First-principles data

Q: What does GAM give for Al2Zn2MgLa (P-3m1) (remark: doubtful: it relaxed to a cell whose proportions differ from the given one's by over 8%)?
A: The unit cell volume (Z = 1) is 120.4 Å³.

Q: What does DFT-r2SCAN give for NbInO4 (I4_1/a)?
A: The unit cell volume (24 atoms) is 276.8 Å³.

Task: estimate the DFT-PBEsol result for MnTe2 (Pa-3).
Answer: unit cell volume (Z = 4) 248.9 Å³

Q: What does DFT-PBEsol give for MgIn3Ga2O8 (Imm2)?
A: The unit cell volume (Z = 2) is 345.8 Å³.

Task: estimate the DFT-r2SCAN result for ScPt2Be (Amm2).
Answer: unit cell volume (Z = 2) 120.5 Å³

Q: What does DFT-r2SCAN give for AlAg3Ge2 (Cmmm)?
A: The unit cell volume (Z = 26) is 2956 Å³ and the volume per atom is 18.95 Å³.

Task: estimate the PET-OMAD-S (machine-learned potential) result for WMoTl2SrO8 (R3m).
Answer: unit cell volume (hexagonal axes, Z = 3) 671.6 Å³

Q: What does DFT-PBEsol give for Al2BeSiN4 (I-42m)?
A: The unit cell volume (Z = 2) is 151.0 Å³ and the volume per atom is 9.434 Å³.

Q: What does r²SCAN+rVV10 give for PbIn4Ge3Te4 (Pm)?
A: The unit cell volume is 392.6 Å³ and the number of atoms in the cell is 12.

Task: estimate the DFT-HSE06 result for SnZr4C2Sb (P-6m2).
Answer: unit cell volume (Z = 1) 142.3 Å³

Task: estimate the DFT-r2SCAN result for BaRu2As2 (P4/nmm).
Answer: unit cell volume (Z = 2) 200.1 Å³

Task: estimate the DFT-PBEsol result for CuNiPtZr (Pmmm).
Answer: unit cell volume (Z = 1) 57.30 Å³ and volume per atom 14.33 Å³

Q: What does r²SCAN+rVV10 give for BiAlV3 (I4/mmm)?
A: The unit cell volume (Z = 4) is 343.8 Å³.

Q: What does TM give for Cu2TaTi (P-6m2) (remark: doubtful: the cell isn't fully relaxed)?
A: The unit cell volume (4 atoms) is 58.53 Å³.

Task: estimate the DFT-r2SCAN result for rock-salt MgSe (Fm-3m).
Answer: unit cell volume (8 atoms) 163.9 Å³ and volume per atom 20.48 Å³

Task: estimate the DFT-r2SCAN result for Mn3Si (Fm-3m).
Answer: unit cell volume 172.8 Å³ and number of atoms in the cell 16

Task: estimate the DFT-r2SCAN result for Al7CdLa2 (P4mm).
Answer: unit cell volume 216.6 Å³ and number of formula units Z 1

Q: What does DFT-r2SCAN give for InZnY (P-62m)?
A: The unit cell volume (9 atoms) is 203.6 Å³.

Task: estimate the r²SCAN+U result for cubic FeCsO2.
Answer: unit cell volume 622.4 Å³ and number of formula units Z 8

Task: estimate the DFT-r2SCAN result for Hf3Bi2N2 (P63/mmc).
Answer: unit cell volume (Z = 2) 263.3 Å³ and volume per atom 18.81 Å³

Task: estimate the DFT-r2SCAN result for Zn2MnPI3 (Pmm2).
Answer: unit cell volume (7 atoms) 215.6 Å³ and volume per atom 30.80 Å³

Q: What does r²SCAN+rVV10 give for CTe2 (P4_2/mnm)?
A: The unit cell volume is 214.1 Å³ and the number of atoms in the cell is 6.

Q: What does WC give for NbP (I4_1md)?
A: The unit cell volume is 125.3 Å³ and the number of atoms in the cell is 8.

Task: estimate the DFT-HSE06 result for TaMoO4 (P2/c).
Answer: unit cell volume (12 atoms) 139.8 Å³ and volume per atom 11.65 Å³